Simulation summary

AgTlI$_2$ in I4/mcm by PBEsol -> volume of the conventional unit cell (Z = 4) 509.8 Å³